Simulation summary

Sn2PtSe4S2 [C2/m] was studied in HSE06+D3, where its density equals 6.191 g/cc, its avg. NN distance r$_{NN}$ equals 2.522 angstrom, its a-axis lattice constant equals 14.01 angstrom, its b lattice parameter equals 3.705 angstrom, its c-axis length equals 8.733 angstrom and its interaxial angle β in the conventional cell equals 105.9 °.